With PET-OMAD-S (machine-learned potential), we obtain for WPt<sub>2</sub> (Immm, #71) a volume of the conventional unit cell of 89.76 Å³, a number of formula units Z of 2 and a volume per atom of 14.96 Å³.